Calculated properties

La₂RhPt [Pm3̄m, no. 221]
functional: r2SCAN meta-GGA
net magnetic moment: 0.00 μB per formula unit

SrBe(CN₂)₂ [Ccce, no. 68]
functional: r2SCANh
net magnetic moment: 0.00 μB per formula unit